r2SCAN predicts that Ag$_{2}$Zn$_{4}$Ga [#12] has an elastic constant (C46) of 14.0 GPa.
PBEsol predicts that the (11-20) surface of Cd3STe2 [P3m1] (4.4 Å film) has a surface electron affinity of 3.52 eV.